MgV$_{2}$O$_{6}$ in C2/c by DFT (r2SCAN) => distance to the next valence band 0.04 eV
Ba$_{2}$CuMgMn$_{2}$F$_{14}$ in P-1 by r2SCAN+U => nearest neighbours (Mn–F) 1.82 Å, nearest neighbours (Cu–F) 1.88 Å, nearest neighbours (Mg–F) 2.05 Å, nearest neighbours (Ba–F) 2.58 Å
Pt$_{5}$InP in P4/mmm, holes in the valence band by r2SCAN + spin-orbit coupling (remark: The undoped crystal's own electrons and holes change the coefficient by 10 μV/K or more up to 10²⁰ per cm³ at 300 K, up to 10²¹ at 600 K and up to 10²¹ at 900 K, and the second set's often at heavier doping and lower temperature too. Those values, of which some even have their sign reversed, hang on the overlap, and on giving electrons and holes the same relaxation time. r2SCAN can close a real gap. HSE06 gives these bands no gap) => highest power factor over relaxation time (300 K) 0.15 ×10¹⁰ W/(m K² s), highest power factor over relaxation time (600 K) 0.19 ×10¹⁰ W/(m K² s), highest power factor over relaxation time (900 K) 0.011 ×10¹⁰ W/(m K² s)
CdO in Fm-3m by DFT (r2SCAN) => electrons per atom (filled shells, Cd 4d) 9.9, band centre from the valence band top (filled shells, Cd 4d) -6.77 eV, electrons per atom (filled shells, O 2p) 5.3, band centre from the valence band top (filled shells, O 2p) -2.15 eV
Sr$_{3}$GeO(010) (Pnma) with a potassium fluoride (100) (Fm-3m) overlayer by r2SCAN+rVV10 => shortest distance across 2.41 Å, interface dipole -1.55 eV
SrGa2As2 in P2/m by DFT (r2SCAN) => bulk modulus 57 GPa
NaPr(SeO4)2 in P-1 by DFT (r2SCAN) => elastic constant (C24) -3.3 GPa, elastic constant (C25) -0.2 GPa, elastic constant (C26) 7.5 GPa, elastic constant (C34) -6.3 GPa, elastic constant (C35) 6.2 GPa, elastic constant (C36) 10.0 GPa
LiNiO2 in P21/c by r2SCAN+U => volume 8 Å³ per atom
La$_{2}$Cu$_{3}$Au$_{2}$ in C2/m by DFT (r2SCAN) => nearest neighbours (Cu–Cu) 2.37 Å, nearest neighbours (Cu–Au) 2.65 Å, nearest neighbours (La–Au) 3.09 Å
CuRu2OI6 in C2/m by r2SCAN+rVV10 => density 5.98 g/cm³, energy above competing phases 59 meV/atom, cohesive energy 3.17 eV/atom, states at Fermi level 0.54 per eV per atom
Ag$_{2}$Au$_{5}$Zn$_{5}$ in C2/m by DFT (r2SCAN) => states at the Fermi level per eV per atom of its element (Ag 4d) 0.044, states at the Fermi level per eV per atom of its element (Au 5d) 0.062, states at the Fermi level per eV per atom of its element (Zn 3d) 0.005
R-3m KBiS2(11-20) on P63mc MgTe(10-10) by r2SCAN+rVV10 with HSE06 band edges => valence offset (film less substrate) -0.28 eV
triclinic RuP$_{4}$ by DFT (r2SCAN) => highest phonon frequency 535 cm-1, mean phonon frequency 327 cm-1, Debye temperature of the mean phonon frequency 627 K, widest phonon gap 0 cm-1, zero point energy 60.7 meV/atom, isochoric specific heat at 298 K 0.446 J/(g K)
SrCu$_{2}$O$_{2}$ in I4$_{1}$/amd by DFT (r2SCAN) => hydrostatic bulk modulus 75.6 GPa
BaAl$_{2}$Hf$_{2}$O$_{8}$ in P-3, constrained to the BaAl$_{2}$Ti$_{2}$O$_{8}$ lattice by SevenNet-l3i5 (machine-learned potential) => shear modulus (Hill average) 21.27 GPa, Young's modulus (Hill average) 59.30 GPa, elastic constant C11 129.4 GPa, elastic constant C12 82.38 GPa, elastic constant C13 74.70 GPa, elastic constant C33 118.6 GPa
Ca$_{2}$SnPtO$_{6}$ in C2/m by TASK (remark: doubtful) => mean electron effective mass 1.30 electron masses
K2Tl3Br5 in C2/m by r2SCAN+rVV10 => mean Bader charge (K) 0.85 e, mean Bader charge (Tl) 0.65 e, mean Bader charge (Br) -0.73 e
C$_{12}$H$_{18}$N$_{2}$S$_{4}$ in P2$_{1}$/c by r2SCAN+rVV10 => electrons per atom (filled shells, S 3p) 4.0, band centre from the valence band top (filled shells, S 3p) -2.57 eV
Ba$_{2}$FeBiO$_{6}$ in I4/mmm, neutral O vacancy, 30-atom simulation cell by HISS (remark: not the ground state) => net spin moment of the cell 12.72 μB, largest spin moment on one atom 3.941 μB
LaP$_{3}$O$_{9}$ in Cc by hybrid DFT (HSE06) => calculated band gap 7.5 eV
Ca$_{2}$Ga in Pnma by DFT (r2SCAN) => elastic constant (C11) 42.4 GPa, elastic constant (C12) 23.9 GPa, elastic constant (C13) 14.1 GPa, elastic constant (C22) 55.0 GPa, elastic constant (C23) 25.1 GPa, elastic constant (C33) 64.3 GPa
Y$_{6}$Ge$_{3}$TeSe$_{2}$ in C2/m by r2SCAN+rVV10 => colour CIELAB (L*) 66, colour CIELAB (a*) 3, colour CIELAB (b*) 2, colour CIELAB (C*) 4
Ba$_{3}$MgNp$_{2}$O$_{9}$ in C2 by r2SCAN+U => calculated band gap 1.6 eV
gallium phosphide (110) (F-43m) with a sodium sulfide (110) (Fm-3m) overlayer, fit 2 by r2SCAN+rVV10 => work of separation 0.625 J/m², shortest distance across 2.37 Å, interface dipole -1.84 eV
HfFeRuGe in F-43m, at 600 K by DFT (r2SCAN) => frequency below which heat is carried in 100 nm grains (50%) 101 cm-1, frequency below which heat is carried in 100 nm grains (90%) 208 cm-1
AgO3Se in P-1 by r2SCAN+D3(BJ) (remark: doubtful: it relaxed to a cell whose proportions differ from the given one's by over 8%; without LO-TO splitting) => highest zone-center phonon frequency 784 cm⁻¹
Ti2Ru5SiB2 in P4/mbm by DFT (r2SCAN) => mean Bader charge (Ti) 1.54 e, mean Bader charge (Ru) -0.60 e, mean Bader charge (Si) 0.52 e, mean Bader charge (B) -0.29 e
delta-Eu$_{2}$Si$_{2}$O$_{7}$ in Pnma by DFT (r2SCAN) => formation energy -3.2 eV per atom
NaP$_{5}$(110) surface in Pnma by DFT (r2SCAN) => surface energy 0.5 J/m²
BaSrBiSbO$_{6}$ in P-1 by hybrid DFT (HSE06) => electronic permittivity 4.53, refractive index 2.13, birefringence 0.026, reflectance below the gap 0.130, electronic polarisability 19.7 Å³ per formula unit
Y4ZnAl3 in P4/mmm, (110) surface, 10.0 Å film by hybrid DFT (HSE06) (remark: doubtful: it includes the strain energy of another functional's geometry) => surface energy 1.1 J/m²
MnBPO$_{4}$(OH)$_{2}$ in P3$_{1}$21 by r2SCAN+U => hole mass (in the ab plane) 44 m_e, hole mass (along c) 32 m_e